Ag2ZnSiS4 in I-4 by SevenNet-0 (machine-learned potential) => conventional cell volume 342.1 Å³, number of formula units Z 2
cubic CCdTi3 in Pm-3m by r2SCAN meta-GGA => conventional cell volume (5 atoms) 75.53 Å³
cubic Bi4Ce3Pd3 in I-43d by r2SCAN+D3 => conventional cell volume (Z = 4) 1009 Å³
orthorhombic Al2PtY in Pnma by r2SCAN meta-GGA => conventional cell volume (Z = 8) 607.4 Å³, volume per atom 18.98 Å³
monoclinic BiMnS3 in C2/m by rev-vdW-DF2 => conventional cell volume (20 atoms) 432.9 Å³
orthorhombic ordered Hf2Te0.5S0.5 in Pmma by r2SCAN meta-GGA => conventional cell volume 258.1 Å³, number of atoms in the cell 12, volume per atom 21.51 Å³
rhombohedral rubidium lead tribromide in R-3c by r2SCAN+SOC => conventional cell volume (hexagonal axes) 1180 Å³, number of formula units Z 6, volume per atom 39.32 Å³
LiAlO2 in P41212 by DFT (PBEsol) => conventional cell volume (16 atoms) 166.7 Å³
orthorhombic platinum monoboride in Cmcm by r2SCAN meta-GGA => conventional cell volume 86.51 Å³, number of formula units Z 4
InAl3As2P2 in Pm by GFN1-xTB (tight binding) => conventional cell volume (8 atoms) 180.4 Å³
cubic beryllium tungstate in P-43m by r2SCAN+U => conventional cell volume (6 atoms) 62.64 Å³, volume per atom 10.44 Å³
triclinic C16H10CdN4O2 in P-1 by r2SCAN+D3(BJ) => conventional cell volume 330.4 Å³, number of atoms in the cell 33, volume per atom 10.01 Å³
monoclinic S5Te3W4 in Pm by HSE06+D3(BJ) => conventional cell volume 237.4 Å³, number of formula units Z 1, volume per atom 19.78 Å³
BaSrMg2Ge2 in P4mm by r2SCAN meta-GGA => conventional cell volume 165.4 Å³, number of atoms in the cell 6
hexagonal CdCuY in P-62m by PET-MAD-S 1.6 (machine-learned potential) => conventional cell volume (9 atoms) 186.0 Å³
tetragonal Cl4CsH2Rb in I422 by MACE-MPA-0 (machine-learned potential) => conventional cell volume 467.6 Å³, number of atoms in the cell 16
tetragonal Al2O6SrZr in P4/mmm by DFT (PBEsol) => conventional cell volume (Z = 1) 100.4 Å³
orthorhombic CaMnO6SrTi in Pmmm by PET-OMat-S (machine-learned potential) => conventional cell volume (10 atoms) 115.9 Å³
CsBeF3 in Pnma by r2SCAN meta-GGA => conventional cell volume (20 atoms) 365.2 Å³, volume per atom 18.26 Å³
hexagonal AlC2Mo2Nb in P63/mmc by SevenNet-0 (machine-learned potential) => conventional cell volume (Z = 2) 152.2 Å³
orthorhombic Ga5Hf3 in Pmmm by HSE12 => conventional cell volume (Z = 1) 141.5 Å³
MgTi2Cu2P4 in P-3m1 by r2SCAN meta-GGA => conventional cell volume (9 atoms) 140.8 Å³, volume per atom 15.64 Å³
cubic Cl6Cs2CuIn in Fm-3m by DFT (PBE) => conventional cell volume (40 atoms) 1110 Å³
tetragonal CoGeMn2 in P4/mmm by HSE03 (remark: doubtful: it relaxed to a cell whose proportions differ from the given one's by over 8%) => conventional cell volume (4 atoms) 59.49 Å³
Li2EuO2 in P-3m1 by r2SCAN meta-GGA => conventional cell volume (Z = 1) 57.75 Å³
monoclinic B2Mg3N4 in P2/c by HSE06 hybrid DFT => conventional cell volume 523.8 Å³, number of atoms in the cell 36, volume per atom 14.55 Å³
tetragonal F4NbRb2 in I4/mmm by HSE06 hybrid DFT (remark: doubtful: it relaxed to a cell whose proportions differ from the given one's by over 8%) => conventional cell volume 275.3 Å³, number of formula units Z 2
hexagonal P2RuW in P63/mmc by r2SCAN+rVV10 => conventional cell volume (8 atoms) 113.6 Å³, volume per atom 14.20 Å³
trigonal thallium(I) hexafluorosilicate in P-3m1 by r2SCAN+rVV10 => conventional cell volume (Z = 1) 133.1 Å³
wurtzite CuCl in P63mc by DFT (PBE) => conventional cell volume (4 atoms) 79.60 Å³
SnTe in F-43m by rev-vdW-DF2 => conventional cell volume 367.2 Å³, number of atoms in the cell 8, volume per atom 45.90 Å³
orthorhombic GeNbRh in Pnma by r2SCAN meta-GGA => conventional cell volume 184.7 Å³, number of formula units Z 4